Calculated properties

With r2SCAN+rVV10, we obtain for stannite silver zinc tin sulfide a net magnetic moment of 0.00 μB per formula unit. Calculations on tetragonal Ti2Ag3 [P4/nmm] with r2SCAN meta-GGA (remark: other calculations of this phase find no net moment) yield a magnetic moment of 0.74 μB/formula unit.